{"compound": "TaNbRu2Sb2", "space_group": "P-4m2", "method": "DFT-HSE06", "computed band gap E_g [eV]": 1.08}
{"compound": "Mg3STe2", "space_group": "I-4m2, tetragonal", "method": "PBEsol+D3", "computed band gap E_g [eV]": 2.27}
{"compound": "AsSbSe2Te", "system": "sheet, two layers, turned 180°, Se over Se", "method": "HSE03", "computed E_g^dir [eV]": 0.797}
{"compound": "cesium auride (CsAu)", "space_group": "Pm-3m, cubic", "method": "DFT-r2SCAN", "hole effective mass (harmonic mean over directions) [m_0]": 0.183}
{"compound": "BaHBO2", "space_group": "P2_1/c, monoclinic", "method": "DFT-r2SCAN", "computed band gap E_g [eV]": 4.97}
{"compound": "silver trifluoride (AgF3)", "space_group": "P6_122, hexagonal", "method": "DFT-r2SCAN", "crystallographic density D_x [g/cm³]": 4.86, "energy above the convex hull of competing phases [meV/atom]": 10}
{"compound": "ZnTh2HfP2N8", "space_group": "P1, triclinic", "method": "DFT-PBEsol", "net spin moment [μB per atom]": 0.00}
{"compound": "KTlBi2S4", "space_group": "P2/m, monoclinic", "method": "DFT-r2SCAN", "net spin moment [μB per atom]": 0.00}
{"compound": "LuBi2O4Cl", "space_group": "P4/mmm, tetragonal", "method": "DFT-PBEsol", "softest optical mode frequency at q = 0 (negative if unstable) [cm^-1]": 57.38, "average κ_L at 300 K [W/m·K]": 5.979, "300 K lattice thermal conductivity (LTC) transverse to the c axis [W/m·K]": 8.387, "c-axis κ_lat at 300 K [W/m·K]": 1.163, "directionally averaged lattice thermal conductivity at 300 K without isotope scattering [W/m·K]": 6.000}
{"compound": "CsCl-type MgAg", "system": "biaxially strained by +4.5% in the (001) plane", "method": "PET-MAD-S 1.6 (machine-learned potential)", "softest optical mode frequency at q = 0 (negative if unstable) [cm^-1]": 183.5}
{"compound": "Li2AuTiN3", "space_group": "C2/m, monoclinic", "method": "r2SCAN+D4", "volume per atom [A^3/atom]": 11.2}
{"compound": "ordered Zr0.5Ti0.5N", "space_group": "P-6m2, hexagonal", "method": "DFT-PBEsol", "volume per atom [A^3/atom]": 10.6}
{"compound": "Rb2Mn2HCl5", "space_group": "P4/mmm", "method": "r2SCAN+U", "net spin moment [μB per atom]": 0.00}
{"compound": "Rb3CrMn2P3", "space_group": "Cmme, orthorhombic", "method": "DFT-r2SCAN", "crystallographic density D_x [g/cm³]": 3.80, "energy above the convex hull of competing phases [meV/atom]": 20, "cohesive energy [eV/atom]": 3.05, "density of states at the Fermi energy [per eV per atom]": 0.10}
{"compound": "Gd4Ag15In5", "space_group": "R3m", "method": "DFT-r2SCAN", "crystallographic density D_x [g/cm³]": 9.52, "energy above the convex hull of competing phases [meV/atom]": 42, "cohesive energy [eV/atom]": 3.18, "density of states at the Fermi energy [per eV per atom]": 0.24}
{"compound": "Na2SrCu2As2", "space_group": "P63/mmc", "method": "DFT-r2SCAN", "crystallographic density D_x [g/cm³]": 4.68, "energy above the convex hull of competing phases [meV/atom]": 69, "cohesive energy [eV/atom]": 3.10, "density of states at the Fermi energy [per eV per atom]": 0.09}